DFT results

Au2Br2Cl4Re (space group #18) by r2SCAN+rVV10 -> cell volume V 451.4 Å³, number of atoms in the cell 18
Br2Ca3Fe2O5 (space group #139) by r2SCAN+D3(BJ) -> cell volume V (24 atoms) 372.6 Å³
NaCl-type yttrium arsenide by GGA-PBE -> cell volume V (Z = 4) 197.3 Å³
pyrochlore gadolinium stannate by r²SCAN -> cell volume V (88 atoms) 1150 Å³
B6Sc2W (space group #191) by r²SCAN -> cell volume V (Z = 1) 83.82 Å³, volume per atom 9.313 Å³
Pd2RhSn4 (space group #12) by r²SCAN -> cell volume V (Z = 2) 289.1 Å³, volume per atom 20.65 Å³
CCaFKO3 (space group #187) by GGA-PBE -> cell volume V (Z = 1) 104.2 Å³
α-mercurous molybdate by r²SCAN -> cell volume V (Z = 4) 462.3 Å³
AlNi6Sn6 (space group #191) by GGA-PBE -> cell volume V 217.0 Å³, number of formula units Z 1
AuPt3 (space group #221) by AM05 -> cell volume V (4 atoms) 61.36 Å³
ordered Ga0.5Al0.5As (space group #156) by MACE-MPA-0 (machine-learned potential) -> cell volume V 283.3 Å³, number of atoms in the cell 12
BBaCuO5Tb (space group #100) by r²SCAN -> cell volume V (Z = 2) 220.0 Å³
gamma-CuTi (space group #129) by r²SCAN -> cell volume V (Z = 2) 56.64 Å³, volume per atom 14.16 Å³
LaNi (space group Cmcm) by r2SCANh -> cell volume V (Z = 4) 182.4 Å³
Au12Mg3Pd (space group #123) by r²SCAN -> cell volume V 274.6 Å³, number of formula units Z 1
In2NSb (space group #156) by GGA-PBEsol -> cell volume V (12 atoms) 264.7 Å³